| Formula | Space group | Theory | Result |
|---|---|---|---|
| BK₂LiO₃ | C2, monoclinic | r2SCAN | upper limit of the energy barrier to polarisation reversal 93.0 meV/atom; upper bound on the polar well depth 93.0 meV/atom; energy of the nonpolar reference structure relative to the polar phase 93.0 meV/atom |
| CN₄Si₂ | Aea2, orthorhombic | r2SCAN | upper limit of the energy barrier to polarisation reversal 248 meV/atom; upper bound on the polar well depth 240 meV/atom; ideal polarisation reversal field (upper limit) 89.2 MV/cm; energy of the nonpolar reference structure relative to the polar phase 248 meV/atom |